Calculations on SnIn2ZnBa in I4mm, tetragonal with DFT (r2SCAN) yield an ω_p of 3.36 eV, an rms electron group velocity at E_F of 7.54 ×10⁵ m/s, a ρ_0λ product of 34.8 ×10⁻¹⁶ Ω m², a minimum plasma energy ħω_p of 2.42 eV, a largest intraband plasma frequency of 3.74 eV and a product of resistivity and electron mean free path along the most favourable axis of 29.0 ×10⁻¹⁶ Ω m².

As measured, SrO (Fm-3m) has a static permittivity of 13.3 (273 K, at 2 MHz). Calculations on rock-salt SrO in Fm-3m with revPBE+D3 yield an ε_s of 19.

Calculations on Ga4NPAs2 in I-4, tetragonal with DFT (r2SCAN) yield a softest optical mode frequency at q = 0 (negative if unstable) of 99.91 cm^-1, an average lattice thermal conductivity at 300 K of 32.46 W/mK, a phonon thermal conductivity κ_ph in the plane normal to c at 300 K of 33.12 W/mK, a c-axis phonon thermal conductivity κ_ph at T = 300 K of 31.13 W/mK and an orientation-averaged phonon thermal conductivity at 300 K for isotopically pure material of 33.35 W/mK.

Calculations on PdPr2BaO5 in P4/mbm, tetragonal with a model fitted to full electron-phonon transport (PBEsol, on bands fitted to HSE06's) yield an optimized power factor S²σ for electron doping (directional mean, model calibrated on full matrix elements) of 2.7 μW/(cm K²).

Calculations on BiSn2Ca2 in P4/mbm, tetragonal with r²SCAN+rVV10 yield a Ca 3d partial density of states at the Fermi level per eV per Ca atom of 0.16, a Sn 5s partial density of states at the Fermi level per eV per Sn atom of 0.019, a Sn 5p partial density of states at the Fermi level per eV per Sn atom of 0.26, a Bi 6s partial density of states at the Fermi level per eV per Bi atom of 0.035 and a Bi 6p partial density of states at the Fermi level per eV per Bi atom of 0.20.

Calculations on free carriers (electrons) in AuAgTeSe3 in P2_1/m, monoclinic with HSE06 with spin–orbit coupling yield a maximum PF/τ at 300 K with a Seebeck coefficient of at least 100 μV/K in magnitude of 3.1 ×10¹⁰ W/(m K² s) and a maximum PF/τ at 600 K with a Seebeck coefficient of at least 100 μV/K in magnitude of 26 ×10¹⁰ W/(m K² s).

With r²SCAN+rVV10, we obtain for Bi3PdSr3 in C2/m, monoclinic a zz component of the Pd electric-field-gradient tensor in its principal axis system of 3.71 ×10²¹ V/m², a Pd-site field-gradient asymmetry parameter of 0.56, an absolute value of the nuclear quadrupole coupling constant of palladium of 59.2 MHz and a highest-frequency Pd NQR line of 16.9 MHz.

Calculations on Ir4FeY2B4 in Fmmm, orthorhombic with DFT (r2SCAN) yield an unscreened free-carrier plasma energy ħω_p of 2.85 eV, a lowest principal unscreened plasma frequency of 2.72 eV, a position of the lowest plasmon resonance of 18.53 eV, a solar absorptance of an opaque sample of 49 %, a luminous transmittance T_lum for a 10 nm thin film of 22 % and a width of the hyperbolic region of 0.00 eV.